First-principles data

Calculations on rock-salt ScSe (space group Fm-3m) with r2SCAN yield a shear elastic modulus of 45 GPa and an E of 116 GPa. With r2SCAN, we obtain for trigonal VMo2NiP4 (space group P-3m1, #164) a shear elastic modulus of 122 GPa, an E of 298 GPa, a Poisson's coefficient ν of 0.22, a density of 6.42 g/cm³, an inverse volume compressibility of 172 GPa and an elastic anisotropy index Aᵁ of 0.54. With r2SCAN, we obtain for Zn2Ga4O7F (space group R3m) a shear elastic modulus of 63 GPa and an E of 168 GPa. Calculations on orthorhombic Sr2GaSbS5 (space group Pnma, #62) with r2SCAN+rVV10 yield a shear elastic modulus of 22 GPa and an E of 55.3 GPa. With r2SCAN, we obtain for hexagonal La7Pt3 (space group P63mc, #186) a shear elastic modulus of 14.1 GPa, an E of 38.4 GPa, a Poisson's coefficient ν of 0.37, a density of 8.43 g/cm³, an inverse volume compressibility of 47.7 GPa and an elastic anisotropy index Aᵁ of 0.20. Calculations on tetragonal RhCu8 (space group I4/mmm, #139) with r2SCAN yield a shear elastic modulus of 55.5 GPa, an E of 151 GPa, a Poisson's coefficient ν of 0.36, a density of 9.60 g/cm³, an inverse volume compressibility of 175 GPa and an elastic anisotropy index Aᵁ of 2.0. With r2SCAN+U, we obtain for CoRh2O4 (space group Fd-3m) a shear elastic modulus of 61.4 GPa, an E of 167 GPa, a Poisson's coefficient ν of 0.36, a density of 7.04 g/cm³, an inverse volume compressibility of 201 GPa and an elastic anisotropy index Aᵁ of 0.08. Calculations on cubic VFeRuAl (space group F-43m, #216) with r2SCAN yield a shear elastic modulus of 144 GPa, an E of 362 GPa, a Poisson's coefficient ν of 0.25, a density of 7.89 g/cm³, an inverse volume compressibility of 245 GPa and an elastic anisotropy index Aᵁ of 0.01. Calculations on Fr2RaNb2O7 (space group C2/m) with r2SCAN yield a shear elastic modulus of 23.4 GPa, an E of 58.5 GPa, a Poisson's coefficient ν of 0.25, a density of 7.55 g/cm³, an inverse volume compressibility of 35.1 GPa and an elastic anisotropy index Aᵁ of 3.4. Calculations on Fe8Co2Si (space group C2/m) with r2SCAN yield a shear elastic modulus of 87 GPa and an E of 226 GPa. With r2SCAN+rVV10, we obtain for rhombohedral nickel phosphorus triselenide (space group R-3, #148) a shear elastic modulus of 21.8 GPa, an E of 54.4 GPa, a Poisson's coefficient ν of 0.25, a density of 5.07 g/cm³, an inverse volume compressibility of 26.5 GPa and an elastic anisotropy index Aᵁ of 6.1. With r2SCAN, we obtain for monoclinic Bi2ZnF8 (space group C2/m, #12) a shear elastic modulus of 24.1 GPa, an E of 64.8 GPa, a Poisson's coefficient ν of 0.35, a density of 6.64 g/cm³, an inverse volume compressibility of 62.9 GPa and an elastic anisotropy index Aᵁ of 8.0. With r2SCAN, we obtain for Nd6NpO12 (space group R-3) a shear elastic modulus of 58 GPa and an E of 152 GPa. With r2SCAN+U, we obtain for Ba8CdNi7F32 (space group P1) a shear elastic modulus of 28 GPa and an E of 73 GPa. With r2SCAN, we obtain for Sc4SbSeBr4 (space group P2/m) a shear elastic modulus of 11 GPa and an E of 29 GPa. Calculations on tetragonal Mg2MnAl2 (space group I4/mmm, #139) with r2SCAN yield a shear elastic modulus of 36 GPa and an E of 91 GPa. With r2SCAN+rVV10, we obtain for orthorhombic Y2InSe (space group Cmcm, #63) a shear elastic modulus of 39.4 GPa, an E of 100 GPa, a Poisson's coefficient ν of 0.27, a density of 6.00 g/cm³, an inverse volume compressibility of 72.5 GPa and an elastic anisotropy index Aᵁ of 1.9. Calculations on monoclinic Ti2Pd4In3 (space group C2/m, #12) with r2SCAN yield a shear elastic modulus of 27.9 GPa, an E of 77.9 GPa, a Poisson's coefficient ν of 0.39, a density of 9.24 g/cm³, an inverse volume compressibility of 117 GPa and an elastic anisotropy index Aᵁ of 2.3. Calculations on Ca5SeS4 (space group C2/m) with r2SCAN yield a shear elastic modulus of 41.6 GPa, an E of 101 GPa, a Poisson's coefficient ν of 0.22, a density of 2.86 g/cm³, an inverse volume compressibility of 59.2 GPa and an elastic anisotropy index Aᵁ of 0.24. Calculations on monoclinic PdAgAu (space group C2, #5) with r2SCAN yield a shear elastic modulus of 40.9 GPa, an E of 112 GPa, a Poisson's coefficient ν of 0.37, a density of 13.8 g/cm³, an inverse volume compressibility of 146 GPa and an elastic anisotropy index Aᵁ of 1.1. Calculations on Mg2GaSbN4 (space group Pc) with r2SCAN yield a shear elastic modulus of 75 GPa and an E of 192 GPa. With r2SCAN, we obtain for rhombohedral Sr3LaRhO6 (space group R-3c, #167) a shear elastic modulus of 56.5 GPa, an E of 145 GPa, a Poisson's coefficient ν of 0.28, a density of 6.11 g/cm³, an inverse volume compressibility of 109 GPa and an elastic anisotropy index Aᵁ of 0.42. Calculations on cubic ordered Ga0.875Al0.125Bi (space group F-43m, #216) with r2SCAN+rVV10 yield a shear elastic modulus of 24 GPa and an E of 62 GPa. Calculations on Cu2C5NH4SCl (space group Pc) with r2SCAN yield a shear elastic modulus of 10.4 GPa, an E of 27.6 GPa, a Poisson's coefficient ν of 0.33, a density of 2.61 g/cm³, an inverse volume compressibility of 22.8 GPa and an elastic anisotropy index Aᵁ of 3.5.